{"compound": "hexagonal NaBeSb", "space_group": "P-6m2", "method": "HSE06", "remark": "doubtful: it includes the strain energy of another functional's geometry", "formation energy per atom [eV atom⁻¹]": -0.23}
{"compound": "rhombohedral Ta3Nb3Sn2", "space_group": "R32", "method": "r2SCAN", "formation energy per atom [eV atom⁻¹]": -0.15}
{"compound": "tetragonal Rh5Ir2Pt", "space_group": "I4/mmm", "method": "r2SCAN", "formation energy per atom [eV atom⁻¹]": -0.04}
{"compound": "Bi7CuV8O32", "space_group": "P1", "method": "r2SCAN", "formation energy per atom [eV atom⁻¹]": -2.02}
{"compound": "antifluorite Mg2Pb", "method": "PET-OMATPES (a learned potential that was trained on r2SCAN), at its own relaxed structure and not DFT's", "formation energy per atom [eV atom⁻¹]": -0.17, "measured": "formation enthalpy -52.72 kJ/mol (antifluorite, 300 K)"}
{"compound": "rhombohedral Nb3VC2N2", "space_group": "R-3m", "method": "PET-OMat-S (machine-learned potential)", "formation energy per atom [eV atom⁻¹]": -0.73}
{"compound": "Zr3TiSe8", "space_group": "P-43m", "method": "LAK", "formation energy per atom [eV atom⁻¹]": -1.11}
{"compound": "cubic VCr3", "space_group": "Fm-3m", "method": "r2SCAN", "formation energy per atom [eV atom⁻¹]": 0.04}
{"compound": "orthorhombic SrAuZn", "space_group": "Imma", "method": "PBEsol", "formation energy per atom [eV atom⁻¹]": -0.43}
{"compound": "Sn2Zr2O", "space_group": "P4/mmm", "method": "HSE06", "remark": "doubtful: it includes the strain energy of another functional's geometry", "formation energy per atom [eV atom⁻¹]": -0.80}
{"compound": "orthorhombic SrYGaTe4", "space_group": "Pnma", "method": "r2SCAN", "formation energy per atom [eV atom⁻¹]": -1.28}
{"compound": "hexagonal Ti5Sn3", "space_group": "P63/mcm", "method": "r2SCAN", "formation energy per atom [eV atom⁻¹]": -0.40}
{"compound": "rhombohedral Pb4SSe2Te", "space_group": "R3m", "method": "rSCAN", "remark": "doubtful: it includes the strain energy of another functional's geometry", "formation energy per atom [eV atom⁻¹]": -0.63}
{"compound": "tetragonal Nb3Ga2", "space_group": "P4/mbm", "method": "r2SCAN", "formation energy per atom [eV atom⁻¹]": -0.45}
{"compound": "trigonal Mg2Zn2S3Te", "space_group": "P3m1", "method": "HSE06", "formation energy per atom [eV atom⁻¹]": -1.06}
{"compound": "tetragonal Ca2PdPt3Si4", "space_group": "P-4m2", "method": "r2SCAN", "formation energy per atom [eV atom⁻¹]": -0.98}